First-principles data

Ni2 Te1 (space group P-3m1)
functional: r²SCAN+rVV10
small-sphere absorption in water over the 400–700 nm range: 20 μm²/μm³
small-sphere absorption in water over the 700–1350 nm range: 5.4 μm²/μm³